Within r²SCAN, MnAgAs (P4/nmm, #129) is found to have a total magnetic moment of 0.00 μB per formula unit. Within r²SCAN, Cu3Zn(P2O7)2 (P21/c, #14) is found to have a total magnetic moment of 0.00 μB per formula unit. GaGe2Br7 (P-1, #2) was studied in r2SCAN+D4, where its total magnetic moment equals 0.00 μB per formula unit. Within r2SCAN+rVV10, Mg5Zn(NO3)(OH)7F4 (P21, #4) is found to have a total magnetic moment of 0.00 μB per formula unit.